{"formula": "Pt2NiAl3", "sg": "No. 69", "xc": "DFT-LDA", "DOS within ~0.4 eV of E_F [states/eV per atom]": 0.599}
{"formula": "Zr5Ga3O", "sg": "No. 193", "xc": "HSE06 hybrid DFT", "DOS within ~0.4 eV of E_F [states/eV per atom]": 0.425}
{"formula": "LuOs2Si2", "sg": "I4/mmm", "xc": "DFT-LDA", "DOS within ~0.4 eV of E_F [states/eV per atom]": 0.546}
{"formula": "Ta4ReTe10", "sg": "No. 8", "xc": "optPBE-vdW", "DOS within ~0.4 eV of E_F [states/eV per atom]": 0.526}